| Compound | Space group | Functional | Wire grid polarizer contrast ratio at 193 nm [dB] | TM transmittance of the wire-grid polarizer at 193 nm [%] |
|---|---|---|---|---|
| Cu7Ag | Fm-3m | Meep, on r2SCAN | 8.8 | 22 |
| SrIrO4 (strontium iridium oxide) | C2/c, #15 | Meep, on r2SCAN with the gap of HSE06 | 14.6 | 45 |
| Sc5O5N | C2/m, #12 | Meep, on r2SCAN | 24.6 | 27 |